BaCuSb (Cmcm, no. 63) by r²SCAN -> conventional cell volume (12 atoms) 350.7 Å³, volume per atom 29.23 Å³
Nb$_2$CoCu (P4/mmm, no. 123) by r²SCAN -> cell volume (Z = 1) 59.41 Å³